DFT results

With PET-OMat-S (machine-learned potential), we obtain for NiSnSb2 (R3m) a unit-cell volume (hexagonal axes, Z = 3) of 345.8 Å³ and a volume per atom of 28.82 Å³.
Calculations on Fe2Co (I4/mmm) with HISS yield a unit cell volume (Z = 2) of 72.06 Å³.